DFT (r2SCAN) predicts that K₂ZnSi₂O₆ (space group C222₁, #20) has a calculated smallest direct band-gap energy Eg,dir of 4.72 eV. DFT (r2SCAN) predicts that V₂Fe₃Ru₃ (space group R3m, #160) has an avg. Bader vol. (V) of 9.4 Å^3, an avg. Bader vol. (Fe) of 11.3 Å^3 and an avg. Bader vol. (Ru) of 16.9 Å^3.